First-principles data

- Mn5NiO8 [R-3m, rhombohedral]: PBEsol (remark: not the ground state; doubtful: the cells may be in different spin or electronic states, so their differences needn't come from the stated change) cell volume V (hexagonal axes, 42 atoms) 423.6 Å³
- spinel MgGa2O4 [Fd-3m, cubic]: PBEsol cell volume V (56 atoms) 585.3 Å³
- CuZn3Ga [Cmcm, orthorhombic]: PBEsol cell volume V (Z = 4) 281.7 Å³
- NbSSe [R3m, rhombohedral]: PBE+D3(BJ) cell volume V (hexagonal axes) 177.1 Å³, number of formula units Z 3